{"compound": "Sc5Mg4Rh", "space_group": "P4/mmm, tetragonal", "method": "r²SCAN", "E above hull [meV/atom]": 17, "atomization energy per atom [eV/atom]": 3.47, "Fermi-level density of states [per eV per atom]": 0.83, "bare Sommerfeld coefficient [mJ/(mol K²)]": 19.6, "calculated density [g cm⁻³]": 3.22}
{"compound": "ScTi5Ga6", "space_group": "C2/m, monoclinic", "method": "r²SCAN", "E above hull [meV/atom]": 29, "atomization energy per atom [eV/atom]": 4.23, "Fermi-level density of states [per eV per atom]": 0.59, "bare Sommerfeld coefficient [mJ/(mol K²)]": 16.8, "calculated density [g cm⁻³]": 6.09}